First-principles data

formula  symmetry  theory  result
HfPdAgAl  F-43m  PBEsol  unit cell volume 266.1 Å³; number of formula units Z 4
Mg2CdZn2Te5  I-4m2  r2SCAN+rVV10  unit cell volume (20 atoms) 629.4 Å³
tetragonal AlFe2Ti3  P4/mmm  r2SCAN  unit cell volume 82.75 Å³; number of formula units Z 1
Sb  P4/mmm  PBEsol  unit-cell volume 28.73 Å³; number of atoms in the cell 1; volume per atom 28.73 Å³
monoclinic ordered Mg0.5Cd0.5Cl2  C2/m  SevenNet-0+D3(BJ) (machine-learned potential)  unit cell volume 286.5 Å³; number of atoms in the cell 12; volume per atom 23.87 Å³
monoclinic Pa2SCl8  C2/m  r2SCAN+rVV10  cell volume (22 atoms) 757.7 Å³
monoclinic Co6TiLa12  Cm  r2SCAN  unit cell volume (Z = 2) 1048 Å³
CaCo2Ga2  Fddd  MACE-MPA-0 (machine-learned potential)  unit cell volume (Z = 8) 701.2 Å³